r2SCAN run on IrRh₄Zr in F-43m finished: unit cell volume (24 atoms) = 368.9 Å³
PET-OMat-S (machine-learned potential) run on FeGeSi in Cmmm finished: unit cell volume (24 atoms) = 323.7 Å³
r2SCAN run on ZnAu₃ in Pm-3m finished: unit cell volume (4 atoms) = 66.64 Å³, volume per atom = 16.66 Å³
r2SCAN run on Pd8Al2Ge in C2/m finished: unit cell volume = 327.1 Å³, number of atoms in the cell = 22
r2SCAN0 run on cubic SnBaO₃ in Pm-3m finished: unit cell volume (5 atoms) = 69.17 Å³
CHGNet 0.3.0+D3(BJ) (machine-learned potential) run on Nb2O5 in P21/m finished: unit cell volume (Z = 2) = 174.8 Å³
r2SCAN+rVV10 run on Al₂CuAsSe₂ in I-4m2 finished: unit cell volume (Z = 2) = 261.7 Å³
PET-OMAD-S (machine-learned potential) run on AlGa₂PSb₂ in Imm2 finished: unit cell volume = 307.0 Å³, number of atoms in the cell = 12
MACE-MPA-0 (machine-learned potential) run on cubic antiperovskite Sr₃GeO in Pm-3m finished: unit cell volume (Z = 1) = 128.6 Å³
r2SCAN+D3(BJ) run on Sn₃ZrSe₃S₅ in P1 finished: unit cell volume = 291.5 Å³, number of formula units Z = 1, volume per atom = 24.30 Å³
PBEsol run on wurtzite InAs in P6₃mc finished: unit cell volume = 113.0 Å³, number of atoms in the cell = 4
r2SCAN+U run on Fe₂NiLi₃F₁₂ in I4₁md finished: unit cell volume (Z = 4) = 759.6 Å³
PET-MAD-S 1.6 (machine-learned potential) run on NaCl-type CsCl finished: unit cell volume (8 atoms) = 341.2 Å³, volume per atom = 42.65 Å³
r2SCAN run on Ti2CuH3 in I4/mmm finished: unit cell volume (12 atoms) = 106.3 Å³, volume per atom = 8.860 Å³
PBEsol run on ordered Ga₀.₅Al₀.₅N in P-6m2 finished: unit cell volume (4 atoms) = 41.90 Å³
MACE-MPA-0 (machine-learned potential) run on Ti2SiMoC4 in P3m1 finished: unit cell volume = 99.25 Å³, number of formula units Z = 1, volume per atom = 12.41 Å³